Computed values

At the r²SCAN level, Gd3RuO6 (space group Ia-3) shows a D_calc of 7.68 g/cm^3, a decomposition energy (negative if stable) of 185 meV per atom and an atomization energy per atom of 6.45 eV/atom. According to r²SCAN, NaBiS2 (space group I4_1/amd) has a D_calc of 5.24 g/cm^3 and a decomposition energy (negative if stable) of 24 meV per atom. At the r²SCAN level, BaCuTaTe4 (space group I222) shows a D_calc of 5.97 g/cm^3 and an atomization energy per atom of 4.06 eV/atom. According to r²SCAN+U, In2V2O7 (space group C2/m) has a D_calc of 5.01 g/cm^3 and a decomposition energy (negative if stable) of 26 meV per atom.